Calculated properties

Q: What does r2SCAN give for ZrTi3N4 (space group Pm-3m)?
A: The resistivity rise at 300 K is 0.41 % per K, the resistivity at 77 K is 2.3 μΩ cm, the resistivity of 8nm wire along best of three axes at 300 K is 27 μΩ cm, the current weighted mean free path at 300 K is 2.9 nm, the Drude lifetime at 300 K is 3.8 fs and the electronic thermal conductivity by Wiedemann Franz at 300 K is 33 W/(m K).

Task: estimate the PBEsol result for Ca4Pd5P5 (space group Cmcm).
Answer: resistivity rise at 300 K 0.37 % per K, resistivity at 77 K 7.1 μΩ cm, resistivity of 8nm wire along best of three axes at 300 K 42 μΩ cm, current weighted mean free path at 300 K 5.8 nm, Drude lifetime at 300 K 11 fs and electronic thermal conductivity by Wiedemann Franz at 300 K 15 W/(m K)